formula	symmetry	theory	result	experiment
CsRbPtCl4Br2	I-4m2	r2SCAN meta-GGA	isotropic shear modulus μ (Hill approximation) 7.51 GPa; VRH Young's modulus 18.90 GPa; single-crystal elastic constant C11 24.04 GPa; single-crystal elastic constant C12 6.36 GPa; single-crystal elastic constant C13 9.59 GPa	-
rhombohedral AgBiSe2	R-3m	r2SCAN+rVV10	mass per unit volume 8.08 g cm⁻³; energy relative to competing phases -10 meV per atom; E_coh 3.11 eV/atom	AgBiSe2 (P-3m1): density = 7.95 g/cm³ (300 K, X-ray density)
Rb3Na(BO3)2	P-3m1	HSE06 hybrid DFT	calculated energy band gap 1.86 eV	-
barium strontium cadmium bromide (BaSr2CdBr8)	P2/m	HSE06 hybrid DFT	calculated smallest direct band-gap energy E_g,dir 4.40 eV; bandgap calculated with spin–orbit coupling (SOC) 4.31 eV	-